Simulation summary

With r2SCAN meta-GGA, we obtain for Ga₃Ni₂Y (#191) an interband ε2 (0.5 eV) of 73, an interband ε2 (0.75 eV) of 62, an interband ε2 (1 eV) of 42, an interband ε2 (1.25 eV) of 37, an interband ε2 (1.5 eV) of 31 and an interband ε2 (2 eV) of 17. Calculations on K8BaSe6 (I-42m) with r2SCAN+rVV10 yield an interband ε2 (3 eV) of 0.04 and an interband ε2 (5 eV) of 4.7. With r2SCAN meta-GGA, we obtain for Ga₄AuCa (#63) an interband ε2 (3 eV) of 14 and an interband ε2 (5 eV) of 4.7. With r2SCAN meta-GGA, we obtain for Ca₆Si₅N₂ (#59) an interband ε2 (3 eV) of 10 and an interband ε2 (5 eV) of 7.5. Calculations on ordered Cr₂In₀.₅Al₀.₅C (#187) with r2SCAN meta-GGA yield an interband ε2 (3 eV) of 16 and an interband ε2 (5 eV) of 13. With r2SCAN meta-GGA, we obtain for SnRh₆V (#123) an interband ε2 (0.5 eV) of 80, an interband ε2 (0.75 eV) of 51, an interband ε2 (1 eV) of 61, an interband ε2 (1.25 eV) of 67, an interband ε2 (1.5 eV) of 63 and an interband ε2 (2 eV) of 51. Calculations on Ba2CuTe2F2 (P-4m2) with r2SCAN+rVV10 yield an interband ε2 (0.5 eV) of 1.4, an interband ε2 (0.75 eV) of 0.28, an interband ε2 (1 eV) of 0.04, an interband ε2 (1.25 eV) of 0.48, an interband ε2 (1.5 eV) of 1.8 and an interband ε2 (2 eV) of 2.3. Calculations on In₅PdSc (#123) with r2SCAN meta-GGA yield an interband ε2 (3 eV) of 18 and an interband ε2 (5 eV) of 4.8.